Compound; Space group; Theory; Remark; Result
Ag2PbO2 (silver plumbite); C2/c, #15; HSE06; -; unit-cell volume (20 atoms) 367.6 Å³
ZnAg2SiSe4; I-4, #82; LDA; -; "unit-cell volume 365.0 Å³; number of atoms in the cell 16"
ordered Mg0.4Cd0.4Hg0.2Te; R3m, #160; HSEsol+SOC; -; unit-cell volume (hexagonal axes, 30 atoms) 1006 Å³
CsRbKIrBr6; F-43m; PET-OMAD-S (machine-learned potential); -; unit-cell volume (Z = 4) 1349 Å³
Sc2IrCd; Fm-3m; r2SCAN; -; unit-cell volume (Z = 4) 299.2 Å³
Al2Cu3Te4I; I-4m2, #119; r²SCANh; -; unit-cell volume (Z = 2) 548.6 Å³
barium silver lead silicide BaAg2PbSi; I4mm, #107; r²SCAN-L; -; "unit-cell volume 254.9 Å³; number of formula units Z 2; volume per atom 25.49 Å³"
vanadium bismuth nitride V6BiN2; P312, #149; LDA; -; unit-cell volume (Z = 1) 117.6 Å³
rubidium thallium chromium fluoride Rb2TlCrF6; Fm-3m, #225; PBE+U; -; unit-cell volume (Z = 4) 780.8 Å³
barium magnesium plutonium oxide Ba3MgPu2O9; P-3m1, #164; r2SCAN; -; "unit-cell volume 229.9 Å³; number of atoms in the cell 15"
Be15AuGe16P32; P-4, #81; r2SCAN; -; unit-cell volume (Z = 1) 1131 Å³
In4NSb2As; Pm; r2SCAN; -; "unit-cell volume 219.6 Å³; number of formula units Z 1"
SrPd6Ga4 intermetallic; P-6m2, #187; r2SCAN; -; "unit-cell volume 183.6 Å³; number of formula units Z 1; volume per atom 16.69 Å³"
LiBiO2(OH)2; P1; r²SCAN+D4; -; unit-cell volume (16 atoms) 165.9 Å³
lanthanum aluminum nitride La2AlN3; C2/c, #15; r2SCAN; -; unit-cell volume (Z = 8) 735.8 Å³
yttrium silver telluride YAgTe2; P-421m, #113; r2SCAN; -; unit-cell volume (8 atoms) 239.6 Å³
Li2Be3SiN4; P-3m1; r2SCAN; -; unit-cell volume (20 atoms) 156.2 Å³
Ta8N5; P4/mmm; MACE-MPA-0 (machine-learned potential); -; unit-cell volume (13 atoms) 162.6 Å³
LiGaGe3P4; P21/m; r2SCAN; -; unit-cell volume (Z = 2) 386.5 Å³
strontium yttrium silver fluoride Sr2YAgF8; I4/mmm, #139; HSE06; -; "unit-cell volume 371.1 Å³; number of atoms in the cell 24"
CaFe2CmO6; P-1; r²SCAN+U; -; unit-cell volume (20 atoms) 226.6 Å³
Hg8S2Se3Te3; Pm; PBE; -; "unit-cell volume 513.0 Å³; number of formula units Z 1; volume per atom 32.06 Å³"
ordered NaTa0.5Nb0.5O3; R3, #146; PBEsol; -; "unit-cell volume (hexagonal axes) 356.7 Å³; number of atoms in the cell 30"
ScTi8Nb8Sb7O48; P1; r²SCANh; -; unit-cell volume (72 atoms) 875.5 Å³
W2MoCrN4; P-3m1; LDA; doubtful; unit-cell volume (8 atoms) 74.97 Å³
ordered Zr0.5Ti0.5O; P-6, #174; PBEsol; -; "unit-cell volume 137.2 Å³; number of atoms in the cell 12"
Zr4ZnPbC2; P-6m2; PBE; -; "unit-cell volume 143.3 Å³; number of atoms in the cell 8"
ZnHf4N3; P63/mmc; r2SCAN; -; unit-cell volume (16 atoms) 216.3 Å³
YRhGa intermetallic; Pnma, #62; PBE; -; unit-cell volume (Z = 4) 230.2 Å³
BaLaO; P4/nmm; r2SCAN; -; "unit-cell volume (6 atoms) 235.0 Å³; volume per atom 39.17 Å³"
silver titanium niobium sulfide Ag2TiNbS4; P3, #143; r²SCAN+rVV10; -; "unit-cell volume 1337 Å³; number of atoms in the cell 72; volume per atom 18.57 Å³"
tetragonal AgCsCl2; -; PBEsol; -; "unit-cell volume 240.0 Å³; number of formula units Z 2"